{"compound": "Cs2HfClBr5", "space_group": "I4mm", "method": "DFT (r2SCAN)", "remark": "doubtful", "harmonic average of the effective mass of holes over crystal directions [m0]": 1.347}